Compound, Case, Theory, Average DOS within approximately ±0.2 eV of the Fermi level [states/eV per atom], Mean carrier speed at the Fermi energy [10⁵ m/s], Spin polarisation of the electronic states near the Fermi level [%], Largest atomic spin magnetic moment [Bohr magnetons], E_strain [meV per atom], Direction-averaged in-plane stress σip (positive for tension) [GPa]
inverse Heusler CoFe2Ge, (110)-plane biaxial strain: +1%, r2SCAN, 0.703, 3.576, -42.78, 2.830, 3.017, 3.536